compound	symmetry	functional	result
orthorhombic cerium tritelluride (CeTe3)	Cmcm, #63	r²SCAN	Ce spin magnetic moment ms 0.96 Bohr magnetons
filled skutterudite CeRu4Sb12	-	r2SCAN+D3	Ce spin magnetic moment ms 1.03 Bohr magnetons
monoclinic CeMoO4Cl	Pc, #7	vdW-DF-cx	Ce spin magnetic moment ms 0.62 Bohr magnetons; Mo spin magnetic moment ms 0.05 Bohr magnetons
CeCoIn5	P4/mmm	HSE	Ce spin magnetic moment ms 1.06 Bohr magnetons; Co spin magnetic moment ms 1.94 Bohr magnetons